First-principles data

Pu2Br2Cl3 (C2/m) by r2SCAN+rVV10 → E_hull 0.0 meV/atom, E_coh per atom 4.33 eV/atom, theoretical density 7.06 g/cm³, ΔEf with SOC -2.225 eV/atom
lithium tungsten oxide-I by DFT (r2SCAN) → E_hull 0.0 meV/atom, E_coh per atom 5.63 eV/atom, theoretical density 4.60 g/cm³, ΔEf with SOC -2.415 eV/atom [observed: formation enthalpy -1603.7 kJ/mol (hexagonal, 298 K)]
Ag2I4KTl (No. 23) by r2SCAN+rVV10 → E_hull 68 meV/atom, E_coh per atom 2.61 eV/atom, theoretical density 5.42 g/cm³, ΔEf with SOC -0.647 eV/atom
F5MnYb (No. 15) by r2SCAN+U → E_hull 41 meV/atom, theoretical density 5.12 g/cm³, ΔEf with SOC -3.603 eV/atom
Fe2H9K3 (No. 194) by DFT (r2SCAN) → E_hull 1 meV/atom, E_coh per atom 2.49 eV/atom, theoretical density 2.10 g/cm³
MgSO3 (P21/c) by DFT (r2SCAN) → E_hull 106 meV/atom, E_coh per atom 4.63 eV/atom, theoretical density 2.88 g/cm³
Zn2P2O7 (zinc diphosphate) (No. 5) by DFT (r2SCAN) → E_hull 57 meV/atom, E_coh per atom 4.82 eV/atom, theoretical density 3.22 g/cm³ [observed: Zn2P2O7 (α, C2/c): density 4.13 g/cm³ (single crystal, X-ray density, X-ray diffraction)]
Be2Cl8CsMn (No. 2) by r2SCAN+U+rVV10 → E_hull 52 meV/atom, theoretical density 2.88 g/cm³